DFT results

| Crystal | Symmetry | Functional | Result |
|---|---|---|---|
| Na3TaSe4 | I-43m | HSE | calculated E_gap 2.44 eV |
| monoclinic Eu₂ScTaN₄ | P2/m | r²SCAN | calculated density 9.26 g/cc; cohesive energy per atom 6.02 eV atom⁻¹; D(EF) 0.54 per eV per atom |